Q: What does r²SCAN give for Ba2LaBiO6 in P21/c, monoclinic?
A: The total magnetic moment is 0.00 μB/formula unit.

Q: What does r²SCAN give for Lu2SCl4 in Pnna?
A: The total magnetic moment is 0.00 μB/formula unit.

Q: What does r²SCAN give for Sc2GaO4 in C2/m?
A: The total magnetic moment is 0.00 μB/formula unit.

Q: What does r²SCAN+U give for IrVO3 in P-1, triclinic (remark: the magnetic order is undecided)?
A: The total magnetic moment is 1.06 μB/formula unit.